{"compound": "silver subfluoride (Ag₂F)", "space_group": "No. 164", "system": "neutral Ag vacancy defect, Ag-rich", "method": "r²SCAN", "unrelaxed formation energy [eV]": 0.81, "change of net moment [μB]": 0.0}
{"compound": "Y₅Ru₂O₁₂", "space_group": "No. 12", "system": "neutral Ru vacancy defect, Ru-rich", "method": "r²SCAN", "unrelaxed formation energy [eV]": 8.98}
{"compound": "Ti₈ON₇", "space_group": "No. 225", "system": "neutral O vacancy defect, O-rich", "method": "r²SCAN", "unrelaxed formation energy [eV]": 4.93, "change of net moment [μB]": 0.0}
{"compound": "AgZn₂GaSe₄", "space_group": "No. 121", "system": "neutral Ag vacancy defect, Ag-rich", "method": "r²SCAN", "unrelaxed formation energy [eV]": 1.27}
{"compound": "Zr₅NiSb₃", "space_group": "No. 193", "system": "neutral Ni vacancy defect, Ni-rich", "method": "r²SCAN", "unrelaxed formation energy [eV]": 0.99, "change of net moment [μB]": 0.0}
{"compound": "ZnPtF₆", "space_group": "No. 148", "system": "neutral Zn vacancy defect, Zn-rich", "method": "r²SCAN", "unrelaxed formation energy [eV]": 8.00, "change of net moment [μB]": 2}
{"compound": "BaAu2S2", "space_group": "I41/amd", "system": "neutral Au vacancy, Au-rich", "method": "r2SCAN+rVV10", "unrelaxed formation energy [eV]": 1.58}
{"compound": "EuMgSi", "space_group": "No. 62", "system": "neutral Si vacancy defect, Si-rich", "method": "r²SCAN", "unrelaxed formation energy [eV]": 2.29, "change of net moment [μB]": 2}
{"compound": "ZrCo₂Si₂", "space_group": "No. 139", "system": "neutral Si vacancy defect, Si-rich", "method": "r²SCAN", "unrelaxed formation energy [eV]": 4.07, "change of net moment [μB]": 0.0}
{"compound": "CaAuIn", "space_group": "No. 62", "system": "neutral Ca vacancy defect, Ca-rich", "method": "r²SCAN", "unrelaxed formation energy [eV]": 2.67}
{"compound": "CaInIrO6", "space_group": "P-31c", "system": "neutral O vacancy, O-rich", "method": "r²SCAN", "unrelaxed formation energy [eV]": 1.98, "change of net moment [μB]": -1.9}
{"compound": "Heusler Pd₂ZrIn", "system": "neutral Zr vacancy defect, Zr-rich", "method": "r²SCAN", "unrelaxed formation energy [eV]": 2.76, "change of net moment [μB]": 0.0}
{"compound": "Sc₂In", "space_group": "No. 194", "system": "neutral In vacancy defect, In-rich", "method": "r²SCAN", "unrelaxed formation energy [eV]": 3.40, "change of net moment [μB]": -0.5}
{"compound": "RhAs₂", "space_group": "No. 14", "system": "neutral Rh vacancy defect, Rh-rich", "method": "r²SCAN", "unrelaxed formation energy [eV]": 4.66}
{"compound": "Ta3Co3C", "space_group": "Fd-3m", "system": "neutral C vacancy, C-rich", "method": "r²SCAN", "unrelaxed formation energy [eV]": 1.82, "change of net moment [μB]": 0.0}
{"compound": "Ba2NF", "space_group": "R-3m", "system": "neutral N vacancy, N-rich", "method": "r²SCAN", "unrelaxed formation energy [eV]": 2.70}
{"compound": "Ba₃Ta₄O₁₂", "space_group": "No. 229", "system": "neutral O vacancy defect, O-rich", "method": "r²SCAN", "unrelaxed formation energy [eV]": 7.19, "change of net moment [μB]": 0.0}
{"compound": "Ba₂Si₃O₈", "space_group": "No. 4", "system": "neutral O vacancy defect, site 2a at 0.5 0.36 0.71, O-rich", "method": "r²SCAN", "unrelaxed formation energy [eV]": 6.63, "change of net moment [μB]": 0.0}
{"compound": "Ga₂AlSb₃", "space_group": "No. 119", "system": "neutral Ga vacancy defect, Ga-rich", "method": "r2SCAN+rVV10", "unrelaxed formation energy [eV]": 3.01}
{"compound": "La₃AgSnS₇", "space_group": "No. 173", "system": "neutral S vacancy defect, site 2b at 1/3 2/3 0.25, S-rich", "method": "r²SCAN", "unrelaxed formation energy [eV]": 2.53, "change of net moment [μB]": 0.0}
{"compound": "B20 PtAl", "system": "neutral Pt vacancy defect, Pt-rich", "method": "r²SCAN", "unrelaxed formation energy [eV]": 2.40, "change of net moment [μB]": 0.0}
{"compound": "Co₂PdTa₄Se₁₂", "space_group": "No. 12", "system": "neutral Co vacancy defect, Co-rich", "method": "r2SCAN+rVV10", "unrelaxed formation energy [eV]": 2.29, "change of net moment [μB]": 0.0}
{"compound": "ZnWO₄", "space_group": "No. 15", "system": "neutral O vacancy defect, site 8f at 0.23 0.46 0.26, O-rich", "method": "r2SCAN+rVV10", "unrelaxed formation energy [eV]": 5.46, "change of net moment [μB]": 0.0}
{"compound": "Ru₃Sn₇", "space_group": "No. 229", "system": "neutral Sn vacancy defect, site 16f at 0.16 0.16 0.16, Sn-rich", "method": "r²SCAN", "unrelaxed formation energy [eV]": 2.68, "change of net moment [μB]": 0.0}